r2SCAN meta-GGA predicts that a (001)-oriented surface of dinickel germanide (space group Pnma, No. 62) (top layer Ni, then Ge) has a WF of 4.67 eV.

r2SCAN+U predicts that SnVF4 (space group Cmmm) has a F 2p PDOS per atom integrated over occupied states of 5.6 and an occupied F 2p band center relative to the valence band maximum of -6.33 eV.

HSE06 hybrid DFT predicts that a (0001)-oriented surface of As3HSr5 (space group P6_3/mcm, No. 193) (top layer half a plane of Sr2H, then Sr3As3, from the bulk band edges) has an E_vac − E_VBM of 2.35 eV.

r2SCAN meta-GGA gives cubic calcium fluoride a median of the energy distribution of optical transitions of 13.17 eV.

DFT-LDA predicts that B2Co3Y (space group P6/mmm, No. 191) (pressurized to 20 GPa) has a min. optical phonon freq. at Γ (imag. as negative) of 181.8 cm-1.

r2SCAN shifted to the HSE06 gap predicts that cubic NaTaO3 (space group Pm-3m) has a direct absorption onset at α = 10 μm⁻¹ of 4.69 eV, a direct optical absorption coefficient α at λ = 589 nm of 0.00 per μm and a limiting efficiency of a 0.5-micrometre-thick solar cell based on the direct absorption spectrum of 0.0 %.

r2SCAN meta-GGA predicts that Hf2MnSi2 (space group C2/m, No. 12) has a magnetization M of 0.00 μ_B/atom.

r2SCAN+rVV10 predicts that Cd4MgSe5 (space group I-4, No. 82) (300 K) has a frequency at 50% cumulative lattice thermal conductivity of 22 cm-1 and a frequency at 90% cumulative lattice thermal conductivity of 47 cm-1.